| Formula | Space group | Method | Result |
|---|---|---|---|
| GaRu$_{4}$Ti$_{3}$ | R$\bar{3}$m | r²SCAN | N(E$_{F}$) 0.56 per eV per atom |
| Y2Fe3Al | P63/mmc | r²SCAN | maximum integrated spin magnetization within an atomic sphere 2.63 μ_B; E(best non-AM order) − E(best AM order) -205 meV per magnetic atom |
| In$_{3}$ZnZr$_{2}$ | Cmmm | r²SCAN | lowest principal value of ρ$_{e}$-ph at room temperature from r2SCAN with any correction for spin-orbit interaction 14.50 μΩ·cm |
| Br$_{2}$FrH | C2/c | r²SCAN+rVV10 | principal EFG component V$_{zz}$ at the Br site 30.3 ×10²¹ V/m²; Br-site field-gradient asymmetry parameter 0.10; Br quadrupolar coupling constant C$_{Q}$ (absolute value) 226 MHz; position of the highest-frequency peak in the bromine NQR spectrum 113 MHz |